Calculated properties

GdBrCl (No. 186) by r2SCAN+rVV10 fit to orders -> magnon bandwidth W from a fit to the energies of magnetic configurations 75 meV, Curie-Weiss temperature from energy mapping 729 K, mean-field magnetic ordering temperature from energy mapping 729 K
ZnSr3O4 (No. 65), conduction electrons by HSE06+SOC -> highest power factor normalised by the relaxation time at 300 K 2.4 ×10¹⁰ W/(m K² s), highest power factor normalised by the relaxation time at 600 K 6.6 ×10¹⁰ W/(m K² s), highest power factor normalised by the relaxation time at 900 K 12 ×10¹⁰ W/(m K² s)
La2ScSnC (P4/mmm) by r²SCAN -> CIELAB lightness L* 73, a* value -2, colour coordinate b* 3, CIELAB chroma C* 4
Co3Si (Fm-3m) by r²SCAN -> calculated band-gap energy 0.00 eV; vs lab value: Co3Si (phase not stated): band gap = 0 eV (metallic, no gap)
wurtz-stannite CdAg2SiS4 by r²SCAN -> mass-specific isochoric heat capacity at 298 K 0.368 J g⁻¹ K⁻¹
InAc2TlO6 (No. 14) by r²SCAN -> calculated spin-orbit-corrected direct band-gap energy 1.83 eV
SnAg6F12 (No. 148) by r²SCAN (remark: without LO-TO splitting) -> top zone-centre optical mode 558 cm-1
PrBa2SbO6 (No. 148) by r²SCAN -> static relative permittivity 22.2; vs lab value: PrBa2SbO6 (Fm-3m): static permittivity = 14.21 (at 1 MHz)
IrRhLaGe2 (No. 119) by r²SCAN -> average interband ε₂ between 800 and 2500 nm 23
Fe3Cr2Si3O12 (Cc) by r2SCAN+U -> C44 92.9 GPa, C55 68.4 GPa, C66 69.1 GPa, C15 1.2 GPa, C25 0.7 GPa, C35 1.5 GPa
Zr3LaF15 (No. 160) by r²SCAN -> ρ 4.20 g/cc
Zn4CaS5 (No. 119) by LDA -> atomic volume 20.4 A^3/atom